Formula & Space group & Case & Theory & Median mean free path of heat carriers [nm] & Median speed of heat-carrying phonons [km s⁻¹] & Median τ of heat-carrying phonons [ps] \\
\hline
tetragonal TiCu₄Te₄ & I4̄2m, No. 121 & at T = 300 K & DFT (r2SCAN) & 82 & 1.9 & 43 \\
monoclinic Fe₂BaSe₃ & Pm, No. 6 & at T = 300 K & r²SCAN+rVV10 & 1.9 & 1.2 & 1.7 \\
tetragonal In₂TeSe₂ & I4₁md, No. 109 & at T = 300 K & r²SCAN+rVV10 & 46 & 1.2 & 37 \\
rhombohedral MnCN₂ & R3̄m, No. 166 & at T = 600 K & DFT (r2SCAN) & 5.6 & 3.6 & 1.5 \\